Computed values

Compound, Symmetry, Theory, Result
tetragonal InPd5Zr4, "P4/mmm, No. 123", r2SCAN+D3(BJ), conventional cell volume 181.8 Å³; number of atoms in the cell 10
monoclinic PtGeSb, "P21/c, No. 14", r2SCAN, conventional cell volume (Z = 4) 247.0 Å³; volume per atom 20.58 Å³
orthorhombic Co4Ir4Nb3Ti, "Imm2, No. 44", PBEsol, conventional cell volume (24 atoms) 322.4 Å³
cubic NiMgP, "F-43m, No. 216", PBEsol, conventional cell volume (12 atoms) 170.7 Å³